Computed values

| crystal | symmetry | system | method | remark | result |
|---|---|---|---|---|---|
| Cl2OS | P2_1/m, no. 11 | - | rVV10 | - | softest optical mode frequency at q = 0 (negative if unstable) 42.50 cm^-1 |
| intermetallic Mg4GaBi2 | P1, no. 1 | - | DFT-r2SCAN | metallic, and in good metals electrons carry most of the heat | Pugh's ratio B/G 2.62; vl 3.04 km/s; speed of sound (transverse waves) 1.53 km/s; vm 1.72 km/s; Debye temperature 176 K; minimum lattice thermal conductivity 0.40 W/m-K |
| K2BaThSe4 (potassium barium thorium selenide) | P2/m, no. 10 | - | r2SCAN+rVV10 shifted to the HSE06 gap | - | refractive index at 589 nm at 34° to the c axis 2.24; nb(589 nm) 2.38; refractive index for 589 nm light polarised at an angle of 16° to the a-axis 2.41 |
| intermetallic Mn2CoNi | P4/mmm, no. 123 | - | DFT-r2SCAN | - | Mn magnetic moment 3.41 Bohr magnetons; Co magnetic moment 1.46 Bohr magnetons; Ni magnetic moment 0.95 Bohr magnetons |
| NiAl2O4 (nickel aluminum oxide) | I4_1/amd, no. 141 | silicon substituting for oxygen, 1 in 16 | DFT-PBEsol | - | DOS within ~0.4 eV of EF 0.260 states/eV per atom; electron spin polarization in an energy window around EF -97.86 %; total magnetic moment per cell 4 Bohr magnetons; maximum site-projected spin moment 1.326 Bohr magnetons |
| Ni6O7 (nickel oxide) | R-3, no. 148 | - | DFT-r2SCAN | - | mean atomic volume 9.4 Å³/atom |
| BNbSe | R-3m, no. 166 | - | rVV10 | without LO-TO splitting | highest Γ-point phonon frequency 624 cm^-1 |
| CaWO4 (calcium tungsten oxide) | I4_1/a, no. 88 | lithium substituting for calcium | r2SCAN with HSE06 band edges | further charges may be stable | zero-phonon line for electron capture in charge state 0 4.77 eV; lattice relaxation energy for electron capture by the 0 charge state 0.97 eV; ⟨ħω⟩ (e⁻ capture, initial q = 0) 65 meV; lower bound on the Huang–Rhys factor S for electron capture in charge state 0 14.9; classical energy barrier to non-radiative electron capture by the defect in charge state 0 3.70 eV; vertical emission energy for radiative electron capture by the 0 state 3.80 eV |